DFT results

When V4CoAs in P4/mcc is calculated with DFT (PBE), the magnetic moment is 0.00 μB per formula unit.
We ran r2SCAN meta-GGA on NaAgBi₂S₄ in P2/m and found that its total magnetic moment is 0.00 μB/formula unit.
When Cs4Ag21Cd12 in P-3 is calculated with r2SCAN+rVV10 (remark: the magnetic order is undecided), the magnetic moment is 0.77 μB per formula unit.
We ran r2SCAN+rVV10 on RuIn₇Ga₈Sb₁₆ in I4̄2m and found that its total spin moment is 0.99 μB/formula unit.